Computed values

Cu3AsS2Se2 [Fmm2] was studied in PBEsol, where its unit cell volume equals 618.4 Å³, its number of formula units Z equals 4 and its volume per atom equals 19.33 Å³. trigonal B3Ga2N6Sc [P3m1, no. 156] was studied in PBE, where its unit cell volume (Z = 1) equals 110.3 Å³ and its volume per atom equals 9.191 Å³. MoSi2-type CuZr2 was studied in EAM (force field), where its unit cell volume (6 atoms) equals 118.7 Å³. cubic NbNi4Rh [F-43m, no. 216] was studied in PBEsol, where its unit cell volume (Z = 4) equals 284.2 Å³. LuBi3O4Se2 [Cm] was studied in HSE06+D3, where its unit cell volume (20 atoms) equals 343.0 Å³. Within MS2, tetragonal CdO4Zn3 [P-4m2, no. 115] is found to have a unit cell volume of 102.8 Å³, a number of formula units Z of 1 and a volume per atom of 12.86 Å³. monoclinic Au2PdPt12 [C2/m, no. 12] was studied in PBEsol, where its unit cell volume equals 456.9 Å³ and its number of atoms in the cell equals 30. Within r2SCAN, monoclinic AlBi2FeO6 [Pc, no. 7] is found to have a unit cell volume (Z = 2) of 252.6 Å³ and a volume per atom of 12.63 Å³. Within PBE+U, orthorhombic BiMn2O8Sb3 [Ama2, no. 40] is found to have a unit cell volume (56 atoms) of 976.6 Å³. Within PBEsol, Ga4PAsSb2 [I-42m] is found to have a unit cell volume of 397.2 Å³ and a number of atoms in the cell of 16. triclinic O13P4Rb2Si [P-1, no. 2] was studied in r2SCAN, where its unit cell volume (40 atoms) equals 560.0 Å³. Within r2SCAN, Ga2Se3S2 [Cm] is found to have a unit cell volume (14 atoms) of 334.4 Å³. Within r2SCAN, MnRhCoGa [F-43m] is found to have a unit cell volume of 204.0 Å³, a number of atoms in the cell of 16 and a volume per atom of 12.75 Å³. Within PBEsol, CsK4F5 [C2/m] is found to have a unit cell volume of 404.5 Å³ and a number of atoms in the cell of 20. Within r²SCAN+rVV10, triclinic RbCmCl4 [P-1, no. 2] is found to have a unit cell volume (12 atoms) of 347.2 Å³. monoclinic Cu2S3Se [P2_1, no. 4] was studied in r²SCAN+rVV10, where its unit cell volume (12 atoms) equals 200.0 Å³. Within rev-vdW-DF2, IrAsSe [P213] is found to have a unit cell volume of 217.0 Å³, a number of formula units Z of 4 and a volume per atom of 18.09 Å³. orthorhombic AsKLa [Imm2, no. 44] was studied in PBEsol, where its unit cell volume equals 363.8 Å³ and its number of formula units Z equals 4. Within r2SCAN, tetragonal As2BGa2Sb [I-4m2, no. 119] is found to have a unit cell volume (12 atoms) of 256.2 Å³. Within r²SCAN+rVV10, L12 Pt3Cu [Pm-3m] is found to have a unit cell volume (Z = 1) of 57.00 Å³. monoclinic MgSe4Zn3 [Pm, no. 6] was studied in PET-OMat-S (machine-learned potential), where its unit cell volume equals 195.7 Å³ and its number of atoms in the cell equals 8. Within r2SCAN, hexagonal NZr [P-62m, no. 189] is found to have a unit cell volume (6 atoms) of 79.19 Å³. monoclinic BrC3F3N2S3 [P2_1/m, no. 11] was studied in SevenNet-l3i5+D3(BJ) (machine-learned potential) (remark: doubtful: it relaxed to a cell whose proportions differ from the given one's by over 8%), where its unit cell volume (Z = 2) equals 411.2 Å³. Within optB88-vdW, trigonal Ga4S2SeTe [P3m1, no. 156] is found to have a unit cell volume of 200.5 Å³ and a number of formula units Z of 1.